Calculated properties

Formula & Space group & Functional & Sommerfeld coefficient [mJ/(mol K²)] \\
\hline
MgZrNi$_{2}$ & P4/mmm, tetragonal & PBEsol+DMFT & 8.916 \\